First-principles data

At the MACE-MPA-0 (machine-learned potential) level, trigonal TiW3Al2C2 (P3m1, trigonal) shows a cell volume V of 106.4 Å³ and a number of formula units Z of 1.
According to MEAM (force field), trigonal CSi3 (P3m1, trigonal) has a cell volume V (Z = 1) of 60.41 Å³ and a volume per atom of 15.10 Å³.
According to PBE, orthorhombic MgCdSn2O6 (Pmc21, orthorhombic) has a cell volume V of 241.3 Å³ and a number of formula units Z of 2.
According to PET-MAD-S 1.6 (machine-learned potential), monoclinic SiGe5N8 (Pm, monoclinic) has a cell volume V of 167.5 Å³, a number of formula units Z of 1 and a volume per atom of 11.97 Å³.
At the PBE level, TiN shows a cell volume V of 76.89 Å³ and a number of formula units Z of 4.
According to PBEsol, monoclinic Ti4CuSi4 (C2/m, monoclinic) has a cell volume V of 256.7 Å³ and a number of formula units Z of 2.
At the PBE level, cubic IrAg3N (Pm-3m, cubic) shows a cell volume V (5 atoms) of 78.11 Å³.
At the PBEsol level, Pt2PdCu3 (P4/mmm) shows a cell volume V of 79.05 Å³ and a number of atoms in the cell of 6.
At the LDA level, Y2PdAg (Fm-3m) shows a cell volume V of 337.5 Å³, a number of formula units Z of 4 and a volume per atom of 21.09 Å³.
According to r2SCAN, rhombohedral SrIn2As2 (R-3m, rhombohedral) has a cell volume V (hexagonal axes, 15 atoms) of 429.1 Å³ and a volume per atom of 28.60 Å³.
According to PBE, orthorhombic SrPdZn (Pnma, orthorhombic) has a cell volume V of 274.3 Å³ and a number of atoms in the cell of 12.
According to r2SCAN, scheelite-type LiScF4 has a cell volume V (24 atoms) of 248.4 Å³ and a volume per atom of 10.35 Å³.